First-principles data

At the r2SCAN meta-GGA level, HgF2 (P-6m2) shows a density ρ of 8.54 g cm⁻³, an energy relative to competing phases of 140 meV/atom, a cohesion energy of 2.21 eV per atom and a N(E_F) of 0.21 per eV per atom. In the lab, HgF2 (Fm-3m) shows a cohesive energy of 2.25 eV per atom (heats of formation).
At the r2SCAN meta-GGA level, IrVO4 (Pmmm) shows an average volume per atom of 10 Å3/atom.